Computed values

Compound  Symmetry  Functional  Result
PbIn2Te4  I422  PBEsol  unit cell volume 462.6 Å³; number of atoms in the cell 14; volume per atom 33.04 Å³
rhombohedral LaAlO3  R-3c  PET-OMat-S (machine-learned potential)  unit cell volume (hexagonal axes, 30 atoms) 334.2 Å³
Mg2Sn3O5  I-4m2  PBE+D3(BJ)  unit cell volume (20 atoms) 336.8 Å³
AgF3  P6122  r²SCAN  unit cell volume (Z = 6) 337.9 Å³
HgZnSTe  I212121  PBEsol  unit cell volume 419.6 Å³; number of formula units Z 4
ZrTiO4  P2/c  r²SCAN  unit cell volume (12 atoms) 154.4 Å³; volume per atom 12.86 Å³
VF5  P4/n  SevenNet-l3i5+D3(BJ) (machine-learned potential)  unit cell volume 173.5 Å³; number of atoms in the cell 12; volume per atom 14.46 Å³
MnFeGe4  I422  PBE  unit cell volume 174.7 Å³; number of atoms in the cell 12
Mg5AgIn  P4/mmm  r²SCAN  unit cell volume 157.2 Å³; number of atoms in the cell 7
K4AgCl5  I4  PBEsol  unit cell volume (Z = 2) 564.6 Å³
ZrTaAlC  P-6m2  SCAN+rVV10  unit cell volume (8 atoms) 123.5 Å³
YB3O6  P1  r²SCAN  unit cell volume 114.7 Å³; number of atoms in the cell 10